First-principles data

La2MnIr4P3 (space group P-4m2) / r²SCAN / ⟨q_Bader⟩(La): 1.59 e / ⟨q_Bader⟩(Mn): 0.73 e / ⟨q_Bader⟩(Ir): -0.75 e / ⟨q_Bader⟩(P): -0.30 e
ordered Mg0.25Zn0.75S (space group I-42m, No. 121), substitutional lithium on the magnesium site, in the growth that favours it most / r2SCAN with HSE06 band edges / formation energy (charge +1, Fermi level at VBM): 0.84 eV / formation energy (charge 0, Fermi level at VBM): 1.06 eV / formation energy (charge -1, Fermi level at VBM): 1.69 eV
SrScO(AsO4) (space group C2/c, No. 15) / r²SCAN / electric field gradient (EFG) Vzz at strontium nuclei: 10.2 ×10²¹ V/m² / EFG asymmetry (Sr): 0.92 / magnitude of the Sr quadrupole coupling constant: 75.2 MHz / highest NQR transition frequency for Sr: 11.6 MHz / electric field gradient (EFG) Vzz at scandium nuclei: -13.0 ×10²¹ V/m² / EFG asymmetry (Sc): 0.12
Y2InC (space group P6_3/mmc, No. 194) / r²SCAN / calculated bandgap: 0.00 eV
AuAsTe4 (space group C2/m, No. 12) / r²SCAN / V/N: 27.0 Å³/atom
ZnV2O2F8 (space group P-1, No. 2), CB electrons / r2SCAN+SOC (remark: The electrons are so heavy that they may hop rather than move in bands, which the calculation assumes) / S (900 K, doping 1e+18 cm⁻³): -864 μV/K / S (900 K, doping 1e+19 cm⁻³): -665 μV/K / S (900 K, doping 1e+20 cm⁻³): -467 μV/K / S (900 K, doping 1e+21 cm⁻³): -266 μV/K
La3Rh2Sn4 (space group C2/m, No. 12) / r²SCAN / imaginary part of the dielectric constant due to interband transitions at 3 eV: 12 / imaginary part of the dielectric constant due to interband transitions at 5 eV: 8.4
Be2PN3 (space group Cmc2_1, No. 36), substitutional copper on the beryllium site / HSE / ε(+/0) − Ev: 0.71 eV / Ec − ε(+/0): 5.62 eV / ε(0/-) − Ev: 2.79 eV / Ec − ε(0/-): 3.54 eV
CoPt9Cu2 (space group P4/mmm, No. 123) / r²SCAN / N(EF): 0.79 per eV per atom
NaAgC2 (space group P4/mmm) / HSE / calculated bandgap: 2.16 eV
CaLa2Mg3 (space group P4/mmm, No. 123) / r²SCAN / plasma frequency: 2.72 eV / rms electron group velocity at EF: 3.54 ×10⁵ m/s / λ × ρ0: 25.2 ×10⁻¹⁶ Ω m² / ωp,min: 2.71 eV / maximum plasma frequency: 2.74 eV / resistivity scaling figure of merit ρλ for the best axis: 24.7 ×10⁻¹⁶ Ω m²
Au2Co2TeO6 (space group C2/m, No. 12), on the lattice of Ag2Co2TeO6 / r²SCAN / average nearest-neighbor distance: 1.987 Å / average of the 2 shortest interatomic distances from the Au site: 2.074 Å
popovite (Cu5O2(AsO4)2) / r²SCAN / formation energy per atom: -0.99 eV atom⁻¹
anticotunnite magnesium silicide, neutral silicon vacancy, Si-rich / r²SCAN / formation energy E_f: 1.23 eV
Ta2CuGa3 (space group P6_3/mmc, No. 194) / r²SCAN (remark: metallic, and in good metals electrons carry most of the heat) / bulk/shear modulus ratio: 1.65 / longitudinal wave speed cL: 5.24 km/s / transverse speed of sound: 3.04 km/s / mean sound velocity vm: 3.37 km/s / Debye temperature: 410 K / minimum lattice thermal conductivity: 1.1 W/mK
ordered CdS0.25Se0.75 (space group Pmmm, No. 47), on the lattice of Sn4SSe3 / optB86b-vdW / calculated bandgap: 0.00 eV